DFT results

- Ag2FeCuP2O8 (P-4): OFR2 (remark: another spin order may be lower) magnetic moment 5.00 μB per formula unit
- Ni2AuCu (P4/mmm): r2SCAN-L (remark: another spin order may be lower) net moment per formula unit 0.83 μB
- Ra6IrPt (R3): DFT-r2SCAN magnetic moment 0.00 μB/formula unit
- Mn6GeGa (Amm2): DFT-r2SCAN (remark: another spin order may be lower) total spin moment 12.11 μB per formula unit
- Li2TeO4 (P4_122): r2SCAN+rVV10 total spin moment per formula unit 0.00 μB
- glaserite-type Rb3NaRu2O8: DFT-r2SCAN total spin moment 0.00 μB/formula unit
- CeCuOS (P4/nmm): DFT-PBEsol M_tot 0.97 μB per formula unit
- Gd2RhPd3Sn2 (R3m): DFT-PBE magnetic moment 0.01 μB per formula unit
- GaAl3Te6 (P-1): DFT-r2SCAN magnetic moment 0.00 μB per formula unit
- TaTeSe (P3m1): r2SCAN+rVV10 total spin moment per formula unit 0.00 μB
- Ba2CoWO6 (Fm-3m): PBE+U (remark: other calculations of this phase find no net moment) magnetic moment per formula unit 3.0 μB
- NbCu7 (Fm-3m): DFT-PBEsol (remark: doubtful) magnetic moment per formula unit 1.61 μB
- Co3AgAl4 (P3m1): r2SCAN+rVV10 (remark: another spin order may be lower) magnetic moment 4.75 μB/formula unit
- TaIn5S2 (P-6m2): DFT-r2SCAN net magnetic moment 0.00 μB per formula unit
- PdGa5Al3O14 (Cm): DFT-r2SCAN net moment per formula unit 0.00 μB
- Pd2MnGa (Fm-3m): WC (remark: another spin order may be lower) net magnetic moment 4.03 μB per formula unit
- In3Se2 (R-3m): r2SCAN+rVV10 total magnetic moment per formula unit 0.00 μB
- PdNi4 (C2/m): DFT (LDA) (remark: another spin order may be lower) total magnetic moment 2.84 μB per formula unit
- A15 V3Al: AM05 (remark: other calculations of this phase find no net moment) total spin moment per formula unit 0.78 μB
- WAl6Ge (Pm-3): DFT-r2SCAN total magnetic moment 0.00 μB per formula unit
- CoAlGe (P4/nmm): DFT-HSE06 (remark: other calculations of this phase find no net moment) magnetic moment 0.69 μB per formula unit
- ZrRh3B (Pm-3m): DFT-r2SCAN magnetic moment 0.00 μB per formula unit
- VSn3S4Te4 (P3m1): TPSS (remark: another spin order may be lower) magnetic moment 1.20 μB per formula unit
- CdF2 (P4_2/mnm): DFT-HSE06 total magnetic moment 0.00 μB per formula unit
- Co16Si15As (P1): DFT-r2SCAN net magnetic moment 0.00 μB/formula unit
- LaY5Ir2O14 (C2/m): DFT-HSE06 (remark: another spin order may be lower) magnetic moment 4.00 μB per formula unit
- LaHfSbO6 (C2): r2SCAN+rVV10 total magnetic moment 0.00 μB per formula unit
- CaV4CoInSi (P4/mbm): DFT-r2SCAN (remark: the magnetic order is undecided) net moment per formula unit 1.88 μB
- FePt3 (I4/mmm): DFT-HSE06 magnetic moment 4.72 μB per formula unit
- Li2Cu3Zn (R-3m): DFT-r2SCAN net moment per formula unit 0.00 μB
- Fe3Co4Ni2Sn3 (P-3m1): DFT-PBE (remark: another spin order may be lower) M_tot 14.31 μB per formula unit
- U2Fe3Al (P6_3/mmc): OFR2 (remark: doubtful; another spin order may be lower) total magnetic moment per formula unit 1.68 μB